DFT results

According to r²SCAN+U, BaYFe4O7 [P21] has an electron effective mass along [010] of 9.8 mₑ and a m_e* (29° from [001]) of 39 mₑ.

At the r²SCAN level, the (113) surface of FePd5As [P4/mmm] shows a work function Φ of 4.9 eV.

At the HSE12s level, Au substituting for Ta in TaCr2 [Fd-3m] (1 in 8) shows a N(E) within ~0.4 eV of E_F of 0.536 states/eV per atom.

At the r²SCAN level, Sc5Mg4Pt4 [No. 87] shows an Im ε_inter at ħω = 3 eV of 9.1 and an Im ε_inter at ħω = 5 eV of 7.9.

At the HSE level, CoSe2 [No. 12] shows a magnitude of the largest Co magnetic moment within atomic spheres of 0.94 Bohr magnetons and a magnitude of the largest Se magnetic moment within atomic spheres of 0.15 Bohr magnetons.

At the r²SCAN level, Ba3Sr4In [P4/mmm] (remark: metallic, and in good metals electrons carry most of the heat) shows a B/G of 1.48, a longitudinal sound velocity v_L of 2.68 km/s, a transverse acoustic velocity of 1.60 km/s, a v_m of 1.77 km/s, a Debye temperature θ_D of 139 K and a κ_L,min of 0.23 W m⁻¹ K⁻¹.

According to PET-OMat-S (machine-learned potential), TiTa4Mo [C2/m] (-1.5% uniaxial strain along [100]) has a lowest zone-center optical phonon frequency (negative if imaginary) of 99.46 cm⁻¹.

According to r²SCAN, ordered Hf0.8Ti0.2N [No. 87] has an electric field gradient (EFG) V_zz at hafnium nuclei of -0.80 ×10²¹ V/m², a hafnium electric field gradient (EFG) asymmetry parameter of 0.56, a Hf quadrupolar coupling magnitude of 65.5 MHz, a maximum hafnium nuclear quadrupole resonance (NQR) frequency of 13.6 MHz, an electric field gradient (EFG) V_zz at titanium nuclei of 1.31 ×10²¹ V/m² and a titanium electric field gradient (EFG) asymmetry parameter of 0.00.

At the BEEF-vdW level, TiHfV2N4 [P3m1] shows a cell volume per atom of 12 A^3/atom.

According to r²SCAN, a defect pair of vanadium replacing silicon and phosphorus replacing carbon in 4H-SiC [No. 186] (remark: at or just beyond a band edge in HSE06) has a (−1/0) level relative to the valence band maximum of 2.83 eV.

At the r²SCAN level, Co4PdPt4 [No. 139] shows a number of electrons in occupied 3d states per Co atom of 7.6, a mean energy of the filled cobalt 3d states measured from the Fermi level of -2.91 eV, a number of electrons in occupied 4d states per Pd atom of 9.2, a mean energy of the filled palladium 4d states measured from the Fermi level of -3.27 eV, a number of electrons in occupied 5d states per Pt atom of 9.0 and a mean energy of the filled platinum 5d states measured from the Fermi level of -3.63 eV.

According to r²SCAN, Hf4MnPd15 [P4/mmm] has an intraband plasma frequency of 3.34 eV, an RMS Fermi velocity of 6.78 ×10⁵ m/s, a product of resistivity and mean free path of 31.3 ×10⁻¹⁶ Ω m², a smallest principal plasma frequency of 2.77 eV, a highest plasma frequency ω_p in any direction of 3.59 eV and a ρ_0λ along the best axis of 26.4 ×10⁻¹⁶ Ω m².